Computed values

KSi₂As₃ [C2/c], temperature: 300, mass of: K, mass: 133.0 | Boltzmann equation in r2SCAN, with K's mass set to 133 | off-diagonal share of the phonon thermal conductivity at 300 K from r2SCAN Boltzmann transport with one atomic species assigned a different mass 22.12 % | r2SCAN BTE 4ph share of heat-carrying phonon scattering at T = 300 K with mass substitution on one element 16.2 % | mean free path Λ_50 at which the normalized cumulative κ_lat reaches 0.5 (r²SCAN BTE, one element's mass modified, T = 300 K) 6.2 nm | r2SCAN phonon thermal conductivity in the a direction at 300 K from Boltzmann transport theory with one element's mass artificially altered 1.60 W/(m K) | r2SCAN lattice thermal conductivity κ_lat in the b direction at 300 K from the Boltzmann transport equation with one element's mass altered 1.60 W/(m K) | c-axis lattice thermal conductivity at 300 K from the Boltzmann transport equation in r2SCAN with the atomic mass of one element altered 0.38 W/(m K)
Cu₂In₂TeS₃ [C2], temperature: 300, mass of: Te, mass: 32.1 | Boltzmann equation in r2SCAN, with Te's mass set to 32.1 | off-diagonal share of the phonon thermal conductivity at 300 K from r2SCAN Boltzmann transport with one atomic species assigned a different mass 1.79 % | r2SCAN BTE 4ph share of heat-carrying phonon scattering at T = 300 K with mass substitution on one element 19.5 % | mean free path Λ_50 at which the normalized cumulative κ_lat reaches 0.5 (r²SCAN BTE, one element's mass modified, T = 300 K) 140.8 nm | r2SCAN phonon thermal conductivity in the a direction at 300 K from Boltzmann transport theory with one element's mass artificially altered 7.03 W/(m K) | r2SCAN lattice thermal conductivity κ_lat in the b direction at 300 K from the Boltzmann transport equation with one element's mass altered 6.60 W/(m K) | c-axis lattice thermal conductivity at 300 K from the Boltzmann transport equation in r2SCAN with the atomic mass of one element altered 7.23 W/(m K)